LAK run on orthorhombic Ag1 Si1 Sr2 (Amm2) (remark: doubtful: it includes the strain energy of another functional's geometry) finished: ΔE_f = -0.24 eV/atom
r2SCAN+U shifted to the HSE06 gap run on orthorhombic As1 Cr1 O4 (Cmmm) finished: zero-frequency electronic refractive index = 2.10, high-frequency relative permittivity = 4.43, refractive index at a wavelength of 589 nm = 2.15, zero-frequency electronic birefringence Δn(0) = 0.159, birefringence at 589 nm = 0.166, reciprocal dispersive power = 31
r2SCAN + SOC run on Cu2ZnSnSe2S2 (Fmm2), holes (remark: The undoped crystal's own electrons and holes change the coefficient by 10 μV/K or more up to 10¹⁸ per cm³ at 300 K, up to 10¹⁹ at 600 K and up to 10²⁰ at 900 K, and the second set's often at heavier doping and lower temperature too. Those values, of which some even have their sign reversed, hang on the gap, and on giving electrons and holes the same relaxation time. r2SCAN usually makes a gap too narrow. HSE06 gives these bands a gap of 0.82 eV) finished: Seebeck coefficient at 600 K and a carrier concentration of 1e+18 cm⁻³ = -68 uV/K, Seebeck coefficient at 600 K and a carrier concentration of 1e+19 cm⁻³ = 175 uV/K, Seebeck coefficient at 600 K and a carrier concentration of 1e+20 cm⁻³ = 257 uV/K, Seebeck coefficient at 600 K and a carrier concentration of 1e+21 cm⁻³ = 124 uV/K
r²SCAN run on orthorhombic Ga3 Mg2 Ru1 (Cmcm) finished: imaginary dielectric function ε_2 (interband only) at 0.5 eV = 50, imaginary dielectric function ε_2 (interband only) at 0.75 eV = 26, imaginary dielectric function ε_2 (interband only) at 1 eV = 20, imaginary dielectric function ε_2 (interband only) at 1.25 eV = 17, imaginary dielectric function ε_2 (interband only) at 1.5 eV = 17, imaginary dielectric function ε_2 (interband only) at 2 eV = 19
optB88-vdW run on orthorhombic Ag5 Cu1 Hf6 (Cmm2) (remark: doubtful: it includes the strain energy of another functional's geometry) finished: HfCu–HfAg mixing energy (P4/nmm endmembers as reference) = 11.46 meV atom⁻¹
r²SCAN run on tetragonal Bi1 Ca2 Pd5 (I4mm) finished: hyperbolic window width = 0.00 eV, average interband ε₂ between 800 and 2500 nm = 39
r2SCAN+rVV10 run on FrKTl2Cl8 (I-4) finished: ΔE_f = -1.41 eV/atom
r²SCAN run on monoclinic Ca2 Hf1 N4 Ta1 (P2/m) finished: imaginary dielectric function ε_2 (interband only) at 0.5 eV = 1.2, imaginary dielectric function ε_2 (interband only) at 0.75 eV = 0.69, imaginary dielectric function ε_2 (interband only) at 1 eV = 2.2, imaginary dielectric function ε_2 (interband only) at 1.25 eV = 1.1, imaginary dielectric function ε_2 (interband only) at 1.5 eV = 0.66, imaginary dielectric function ε_2 (interband only) at 2 eV = 0.58
r2SCAN+rVV10 run on monoclinic ordered ZrTe₀.₅Se₁.₅ (Cc) finished: m_e* along b = 0.32 m_0, electron effective mass in a direction tilted 7 degrees from the c axis = 0.43 m_0, conduction-band effective mass 7° off the bc-plane normal = 0.91 m_0
r2SCAN+rVV10 with HSE06 band edges run on tetragonal Cl4 I2 Rb2 Se1 (I4/m), missing iodine atom (v_I) finished: unpaired-electron count n_unp at a net charge of +1 = 0.00, unpaired-electron count n_unp at a net charge of 0 = 1, unpaired-electron count n_unp at a net charge of -1 = 0.00
r²SCAN run on RbYO2 (R-3m) finished: largest phonon frequency in the Brillouin zone = 525 cm⁻¹, highest zone-centre LO frequency = 521 cm⁻¹, average phonon frequency ⟨ω⟩ = 248 cm⁻¹, T_D derived from the average phonon frequency = 475 K, maximum phonon gap width Δω_max = 0 cm⁻¹, phonon zero-point energy E_ZP = 46.0 meV atom⁻¹
r²SCAN run on tetragonal Hf1 Mg1 N2 (I4₁/amd) finished: nearest-neighbour bond length d(Hf–N) = 2.19 angstrom, nearest-neighbour bond length d(Mg–N) = 2.21 angstrom
r²SCAN run on orthorhombic Au8 In2 Sn1 (Immm) finished: reflectivity at 450 nm = 65 %, reflectivity at 550 nm = 72 %, reflectivity at 633 nm = 74 %, reflectivity at 650 nm = 75 %
r²SCAN run on Hf2TaCo2 (Immm) finished: bulk elastic modulus = 175 GPa
r²SCAN run on hexagonal Au2 Ga2 Hf1 Sc1 (P-6m2), (10-10) surface plane, outermost layer 2 Ga, subsurface ScHf finished: vacuum work function = 4.87 eV
r²SCAN run on cubic Eu1 H6 Sr1 Tc1 (F-43m) finished: effective density of states in the valence band at 300 K = 1.6e+21 cm⁻³, energy separation to the next valence band of the same spin = 0.00 eV, ΔE to VB top of opposite spin = 0.61 eV